Computed values

Li2HgBr4 [I-4] / PET-OMAD-S (machine-learned potential) / total-energy difference E − E(ordered I-42m): 0.126 meV per atom
Li2HgSiSe4 [Ama2] / HSE06 / total-energy difference E − E(ordered I-42m): 4.748 meV per atom